Calculations on B1 gallium antimonide with GGA-PBEsol yield a unit cell volume (8 atoms) of 185.1 Å³.

With r2SCAN+U, we obtain for Sr2FeTiO6 (space group P4/mmm) a unit cell volume of 234.0 Å³ and a number of formula units Z of 2.

With r2SCAN+rVV10, we obtain for Ge₂MoO₇ (space group P2₁/c, no. 14) a volume of the conventional unit cell of 820.8 Å³, a number of atoms in the cell of 80 and a volume per atom of 10.26 Å³.

With r2SCAN+U, we obtain for ZnFeF₅ (zinc iron fluoride) (space group P2₁/c, no. 14) a conventional cell volume of 350.3 Å³, a number of atoms in the cell of 28 and a volume per atom of 12.51 Å³.

With r2SCAN+rVV10, we obtain for vanadium dioxyfluoride (space group P2₁/c, no. 14) a volume of the unit cell (Z = 4) of 186.4 Å³.

With DFT-LDA, we obtain for wurtzite zinc sulfide (space group P6₃mc, no. 186) a volume of the unit cell (Z = 2) of 74.85 Å³.

Calculations on CuNb2CS2 (space group P3m1) with r2SCAN meta-GGA yield a volume of the conventional unit cell (6 atoms) of 88.08 Å³.

Calculations on In3Ge2 (space group R-3m) with r2SCAN meta-GGA yield a volume of the unit cell (hexagonal axes) of 407.9 Å³ and a number of atoms in the cell of 15.